According to r²SCAN+rVV10 shifted to the HSE06 gap, Rb2NpS3 (C2/m) has a theoretical optical absorption onset relative to Eg of 0.04 eV, an E_onset (direct absorption, α = 10/μm) of 2.67 eV, an absorption coefficient at 589 nm from direct transitions of 0.00 per μm and an ideal solar cell efficiency η (thickness L = 0.5 μm, direct absorption) of 10.3 %.
At the r²SCAN+rVV10 level, Ag2Si (#166) shows a mean atomic volume of 17.1 Å3/atom.
According to r²SCAN+rVV10, Rb2PtH2 (R-3m) has a rubidium 4p occupation number per atom of 6.0, a mean energy of the filled rubidium 4p states measured from the valence band edge of -10.56 eV, a platinum 5d occupation number per atom of 9.5, a mean energy of the filled platinum 5d states measured from the valence band edge of -0.27 eV, a hydrogen 1s occupation number per atom of 1.4 and a mean energy of the filled hydrogen 1s states measured from the valence band edge of -2.51 eV.
At the r²SCAN with HSE06 band edges level, Tb replacing Sr in Ba6SrZr(BO3)6 (#148) (in the growth environment that most promotes this defect) (remark: further charges may be stable) shows an energy of formation for net charge +1 with the electron chemical potential at the VBM of -4.01 eV and an energy of formation for net charge 0 with the electron chemical potential at the VBM of 0.49 eV.